Calculated properties

| formula | symmetry | system | measured | theory | remark | result |
|---|---|---|---|---|---|---|
| Bi₂HgInP₂ | Pm, No. 6 | - | - | r2SCAN meta-GGA | - | ρ 8.542 g cm⁻³; mean nearest-neighbor separation 2.795 angstrom; unit cell dimension a 5.580 angstrom; unit cell dimension b 3.990 angstrom; length of lattice vector c 6.944 angstrom; lattice parameter β (conventional cell) 90.46 ° |
| C₁₄H₂₀CoN₈O₈ | P1̄, No. 2 | - | - | r²SCAN+rVV10 | - | energy above the hull (EAH) 244 meV/atom; cohesive energy (E_coh) 4.68 eV/atom; ρ 1.75 g cm⁻³ |
| Co₃FrO₆ | C2/m, No. 12 | - | - | r²SCAN+U | - | magnetic moment 0.00 μ_B/atom |
| Li₈N₂Te | I4₁md, No. 109 | vanadium atom occupying a Li lattice site, 8b lattice site, (x, y, z) = (0, 0.15, 0.18), growth limit where this defect forms most easily | - | r²SCAN with HSE06 band edges | - | E_f(q = +1, E_F = E_VBM) 2.94 eV; E_f(q = 0, E_F = E_VBM) 5.69 eV; E_f(q = -1, E_F = E_VBM) 8.92 eV |
| V₂HgO₆ | Pbcn, No. 60 | - | - | r2SCAN meta-GGA | - | ρ 6.46 g cm⁻³; energy relative to competing phases 28 meV/atom; cohesive energy (E_coh) 5.01 eV/atom |
| amorphous Si63N27C10 at 2.537 g/cm³ | - | - | - | r²SCAN+rVV10 | a learned potential made the glass; this method failed its lab check; its conductivities tend to be low | Allen-Feldman thermal conductivity at 600 K 0.981 W/m·K |
| Cs2AgF4 | I4/mmm | - | Cs2AgF4 (phase not stated): optical gap = 2.2 eV (charge-transfer absorption, optical absorption) | r2SCAN meta-GGA | - | theoretical band gap 0.00 eV |
| Al₂MoTi₂ | C2/m, No. 12 | - | - | r2SCAN meta-GGA | - | average Bader volume of Ti 11.9 Å^3; average Bader volume of Mo 22.9 Å^3; average Bader volume of Al 16.4 Å^3 |
| ReHgO₄ | P2₁/c, No. 14 | - | - | r²SCAN and r²SCAN+rVV10 | - | static dielectric constant 8.7 |
| InPt₃ | Cmmm, No. 65 | - | - | GGA-PBEsol | - | enthalpy of formation -0.29 eV/atom |
| Zn₃CdSe₄ | P4̄m2, No. 115 | Al_Zn, 2f site at (0.5, 0.5, 0.26), at the chemical potential limit giving the lowest defect formation energy | - | r²SCAN+rVV10 with HSE06 band edges | - | E_form (E_F at midgap) -0.29 eV |
| AuAgPd | I4₁/amd, No. 141 | - | - | r2SCAN meta-GGA | - | ρ 13.80 g cm⁻³; energy relative to competing phases -2 meV/atom; cohesive energy (E_coh) 3.57 eV/atom; total density of states (TDOS) at E_F 0.25 per eV per atom |
| LiNbO3-type ZnGeO₃ | R3c, No. 161 | Li_Zn | - | r²SCAN with HSE06 band edges | further charges may be stable | E_ZPL (electron capture, initial charge 0) 3.00 eV; reorganisation energy λ for electron capture by a centre of charge 0 0.78 eV; average vibrational quantum for electron capture by a centre of charge 0 62 meV; Huang–Rhys factor S (lower bound, electron capture, q = 0) 12.5; classical NMP barrier (e⁻ capture, initial charge state 0) 1.59 eV; luminescence band maximum for radiative capture of an electron by the defect with charge 0 2.22 eV |
| C25H20N2O8 | P1 | - | - | r²SCAN+rVV10 | - | number of 2p electrons per nitrogen atom in filled states 1.8; N 2p-band center vs. VBM (occupied states) -8.23 eV |
| CuNiTeO6 | P42nm | - | - | r²SCAN+U shifted to the HSE06 gap | - | n_o(589 nm) 4.36; refractive index along the c axis at 589 nm 5.04 |
| Mo₂Si | P3̄m1, No. 164 | - | - | vdW-DF2 | - | enthalpy of formation 0.19 eV/atom |
| Rh₂SrF₁₁ | I4/mcm, No. 140 | - | - | r2SCAN meta-GGA | - | first-order pressure coefficient of the electronic gap -6.5 meV/GPa; theoretical hydrostatic deformation potential of the gap (dE_g/dlnV) 0.31 eV; theoretical a_V (lowest direct gap) 0.21 eV; slope of ln(magnetic moment) vs. ln(volume) 0.03; hydrostatic bulk modulus 47.9 GPa |
| RhPtIn | P63/mmc | - | - | r2SCAN meta-GGA | - | N_4d(E_F) of Rh in states/(eV·Rh atom) 0.90; N_5d(E_F) of Pt in states/(eV·Pt atom) 0.72; N_5s(E_F) of In in states/(eV·In atom) 0.039; N_5p(E_F) of In in states/(eV·In atom) 0.17 |
| AlMo₂ | P3̄m1, No. 164 | - | - | EAM (force field) | - | volume per atom 16.7 A^3/atom |
| thortveitite-type Sc2Ge2O7 | C2/m | - | - | r2SCAN meta-GGA | - | volume per atom 12.5 A^3/atom |
| VCl₃ | P1̄, No. 2 | - | - | r²SCAN+U+rVV10 | - | average vanadium spin moment with its induced spin polarisation included 2 μ_B |
| monoclinic GeAs | C2/m | at 600 K | - | r²SCAN+rVV10 | - | median group velocity of heat-carrying phonons along the direction of highest thermal conductivity 1.9 km/s; median phonon lifetime (heat-carrying modes, κ_max direction) 16 ps |
| AgTlTe | Pnma, No. 62 | Hᵢ, growth conditions most conducive to defect formation | - | r²SCAN+rVV10 with HSE06 band edges | - | E_form (E_F at midgap) 1.62 eV |
| NbAlSrO₅ | C2/c, No. 15 | - | - | r2SCAN meta-GGA | - | electron effective mass m_n* (density of states) 3.7 m_0; conduction-band effective DOS at 300 K 1.8e+20 cm^-3; E_CB2 − E_CB1 0.00 eV; effective mass of a hole (m*_h) 2.9 m_0; hole DOS effective mass 4.7 m_0; valence band effective density of states N_v at 300 K 2.6e+20 cm^-3 |